C5Si2Ta2Ti (P3m1, trigonal) | PBEsol | cell volume (Z = 1): 122.3 Å³